First-principles data

At the r2SCAN meta-GGA level, Ti4MoIr3 (I4/mmm) shows a DOS at the Fermi level (SOC included) of 0.51 per eV per atom.

At the r2SCAN meta-GGA level, Ag2AuSn intermetallic (#119) shows a DOS at the Fermi level (SOC included) of 0.21 per eV per atom.

At the r2SCAN meta-GGA level, Ti3IrPtIn3 (P-6) shows a DOS at the Fermi level (SOC included) of 0.49 per eV per atom.

At the r2SCAN meta-GGA level, Sc4SnAsTe2 (#10) shows a DOS at the Fermi level (SOC included) of 0.34 per eV per atom.

At the r2SCAN+rVV10 level, Sr2Rh3AgBi4 intermetallic (#115) shows a DOS at the Fermi level (SOC included) of 0.67 per eV per atom.

According to r2SCAN+U+rVV10, Tl3Cr2Cl7 (thallium chromium chloride) (#139) has a DOS at the Fermi level (SOC included) of 0.16 per eV per atom.

At the r2SCAN meta-GGA level, Cu2Hg2SF6 (Fd-3m) shows a DOS at the Fermi level (SOC included) of 0.29 per eV per atom.

According to r2SCAN meta-GGA, Cu6Au2Ge (copper gold germanide) (#10) has a DOS at the Fermi level (SOC included) of 0.30 per eV per atom.

According to r2SCAN+rVV10, Sc4AsTe4 (#12) has a DOS at the Fermi level (SOC included) of 0.30 per eV per atom.

According to r2SCAN meta-GGA, Sr2RhPtZn6 (Fm-3m) has a DOS at the Fermi level (SOC included) of 0.28 per eV per atom.

At the r2SCAN meta-GGA level, PtIn5 (P21/m) shows a DOS at the Fermi level (SOC included) of 0.38 per eV per atom.

At the r2SCAN meta-GGA level, LaIrGeSi2 (I4mm) shows a DOS at the Fermi level (SOC included) of 0.27 per eV per atom.